Simulation summary

Crystal	Symmetry	Case	Method	Remark	Result
YCoGa	P31m	Al substituting for Ga, 1 in 9	r²SCAN+SOC	doubtful: the cells may differ in a second way, such as a distortion that only some of them made, so their differences needn't come from the stated change	density of states within about 0.4 eV of the Fermi level 0.763 states/eV per atom
Fe₃PdPtNi₇	#47	-	v2-sregTM	-	density of states within about 0.4 eV of the Fermi level 0.841 states/eV per atom; spin polarisation near the Fermi level -60.63 %; largest spin moment on one atom 3.069 μB
rock-salt ScP	Fm-3m	neutral Sc vacancy, 32-atom cell	BEEF-vdW	-	density of states within about 0.4 eV of the Fermi level 0.243 states/eV per atom
TiAuAl₂	#123	-	optB88-vdW	-	density of states within about 0.4 eV of the Fermi level 0.485 states/eV per atom
NaCl-type GaP	-	-	optB88-vdW	-	density of states within about 0.4 eV of the Fermi level 0.500 states/eV per atom
Ca₁₀CuAg	#139	(110) biaxial strain, ε = +2.4%	r²SCAN	-	density of states within about 0.4 eV of the Fermi level 0.984 states/eV per atom; energy relative to the unstrained cell 6.192 meV/atom; mean in-plane stress, positive in tension 1.086 GPa
Co6Pd	P-3m1	Pt substituting for Co (site 2 of 6), 8.33% Pt	rVV10	-	density of states within about 0.4 eV of the Fermi level 1.101 states/eV per atom; spin polarisation near the Fermi level -60.58 %; net spin moment of the cell 19.01 μB; largest spin moment on one atom 1.917 μB
Zr4Si5Ge3	Cm	-	GGA-PBEsol	-	density of states within about 0.4 eV of the Fermi level 0.297 states/eV per atom
La₃YLu₂Se₃S₃	#8	-	BEEF-vdW	-	density of states within about 0.4 eV of the Fermi level 0.531 states/eV per atom; energy of mixing from LaYSeS and LaLuSeS in the R3m structure 0.858 meV/atom
SrLa3Au4	P4/mmm	neutral La vacancy (site 1 of 3), 32-atom cell	r²SCAN+SOC	-	density of states within about 0.4 eV of the Fermi level 0.743 states/eV per atom
Sr₂Ag₂Pd₂ZnGe₃	#115	1/1 SL	HSE	-	density of states within about 0.4 eV of the Fermi level 0.374 states/eV per atom
Pt2Ni2Cu2Al9	P3m1	neutral Ni interstitial, 45-atom cell	r²SCAN	-	density of states within about 0.4 eV of the Fermi level 0.227 states/eV per atom
Sc₆Ni₂Ga₃Sn	#107	-	r²SCAN	-	density of states within about 0.4 eV of the Fermi level 0.622 states/eV per atom
ZrTiSi4	Amm2	1 + 1 superlattice	TASK	-	density of states within about 0.4 eV of the Fermi level 0.230 states/eV per atom
ZrTaSn₂Se₈	#10	-	LDA	-	density of states within about 0.4 eV of the Fermi level 0.306 states/eV per atom
Hf₄NbC₄	#87	Mo substituting for Nb (Mo_Nb), site fraction 1/4	r²SCAN+rVV10	-	density of states within about 0.4 eV of the Fermi level 0.386 states/eV per atom
MoAl12	Im-3	Be substituting for Al, 1 in 48	SCAN+rVV10	doubtful	density of states within about 0.4 eV of the Fermi level 0.326 states/eV per atom
Mg₃RhAg₂	#164	-	HSE	-	density of states within about 0.4 eV of the Fermi level 0.265 states/eV per atom
La₄PtSeS₂	#10	Br substituting for S (Br_S) (site 1 of 2), site fraction 1/8	r²SCAN+SOC	-	density of states within about 0.4 eV of the Fermi level 0.634 states/eV per atom
SrNiSi₂	#160	-	r²SCAN+SOC	-	density of states within about 0.4 eV of the Fermi level 0.319 states/eV per atom
Sc₆ZnSb₂	#189	Hf substituting for Sc (Hf_Sc) (12-fold site), doped with 16.7% hafnium	N12-SX	-	density of states within about 0.4 eV of the Fermi level 0.778 states/eV per atom
Ca₃MgC	#221	-	GGA-PBEsol	-	density of states within about 0.4 eV of the Fermi level 0.973 states/eV per atom; shear modulus (Hill average) 19.41 GPa; Young's modulus (Hill average) 50.01 GPa; elastic constant C11 83.89 GPa; elastic constant C12 17.15 GPa; elastic constant C44 13.29 GPa
ordered CaHf₀.₅Zr₀.₅SbP	#10	-	MS-PBEl	-	density of states within about 0.4 eV of the Fermi level 0.183 states/eV per atom; energy of mixing from Ca2HfZrSb4 and Ca2HfZrP4 in the P2/m structure 110.7 meV/atom
Na₂CoS₂	#72	-	r²SCAN	-	density of states within about 0.4 eV of the Fermi level 0.138 states/eV per atom; spin polarisation near the Fermi level -87.95 %; largest spin moment on one atom 2.393 μB